Simulation summary

non-crystalline B47N41C7H5 (2.951 g/cc) was studied in r2SCAN+rVV10 (remark: a learned potential made the glass; this method failed its lab check; its conductivities tend to be low), where its κAF at 600 K equals 3.16 W/(m K).